{"formula": "beta-LiAl", "sg": "Fd-3m", "case": "-1.5% uniaxial strain along [111]", "xc": "DFT (r2SCAN)", "volume [Å³ per atom]": 16}
{"formula": "SmRuGe", "sg": "Pnma", "xc": "PBEsol, harmonic", "PBEsol average force constant of germanium [N/m]": 146}
{"formula": "YbCrMnBi2", "sg": "P3m1", "case": "+3% biaxial strain in the (0001) plane", "xc": "PET-OMat-S (machine-learned potential)", "remark": "doubtful: it relaxed to a cell whose proportions differ from the given one's by over 8%", "strain energy per atom [meV per atom]": 5.685, "mean in-plane stress (negative in compression) [GPa]": 0.657}
{"formula": "cooperite (PtS)", "case": "biaxially strained by -4.5% in the (001) plane", "xc": "GFN1-xTB (tight binding)", "remark": "doubtful: it relaxed to a cell whose proportions differ from the given one's by over 8%", "strain energy per atom [meV per atom]": 19.62, "mean in-plane stress (negative in compression) [GPa]": -3.887}
{"formula": "RuIrCuPt", "sg": "P4mm", "xc": "DFT-PBEsol", "lowest zone-centre optic mode frequency (negative when imaginary) [1/cm]": 99.78, "phonon-induced electrical resistivity parallel to the basal plane at 300 K [micro-ohm cm]": 6.765, "phonon-limited resistivity along the c axis at 300 K [micro-ohm cm]": 9.001, "λ": 0.215, "average distance an electron travels between collisions at 300 K [nm]": 12.00}
{"formula": "BaMgBiH", "sg": "P3m1", "xc": "derived from G0W0@r2SCAN (with r2SCAN's spin-orbit coupling added)", "computed G0W0+SOC band-gap mismatch relative to a target of 1.7 eV [eV]": 0.24}
{"formula": "MnIrP", "sg": "P4/nmm", "xc": "r2SCAN+rVV10", "volume [Å³ per atom]": 14}
{"formula": "CuZnSn3P5", "sg": "C2", "xc": "hybrid DFT (HSE06)", "computed direct band gap [eV]": 0.89, "bandgap calculated with spin–orbit coupling (SOC) [eV]": 0.89}
{"formula": "K2MgSiSe4", "sg": "I-42m", "xc": "r2SCAN+rVV10", "ΔH_f [eV atom⁻¹]": -1.2}
{"formula": "LiCrTc2O6", "sg": "R3", "xc": "DFT (r2SCAN)", "calculated density [g/cm³]": 5.67, "energy above the convex hull of competing phases [meV per atom]": 40, "E_coh [eV atom⁻¹]": 5.40}
{"formula": "ordered K0.5Li0.5F", "sg": "P4/nmm", "xc": "r2SCAN0", "computed E_g [eV]": 10.2}
{"formula": "ordered Hf1.5Ti0.5Ge", "sg": "P42/mmc", "xc": "DFT (r2SCAN)", "maximum atomic magnetic moment μ_max [μ_B]": 0.90, "μ_0M_s [T]": 0.00, "absolute spin polarisation at the Fermi level [%]": 0.0, "FM stabilisation energy against the most favourable competing order [meV per magnetic atom]": -80}